Computed values

r2SCAN+rVV10 run on TaNi6Cu5 (P2/m, monoclinic) finished: conventional cell volume = 135.3 Å³, number of formula units Z = 1, volume per atom = 11.27 Å³